Simulation summary

| formula | symmetry | method | volume [Å³/atom] |
|---|---|---|---|
| ordered Hf₀.₅Zr₀.₅GeO₄ | #111 | DFT-PBEsol | 10.5 |
| CsHgAlF6 | Imma | DFT-r2SCAN | 16.0 |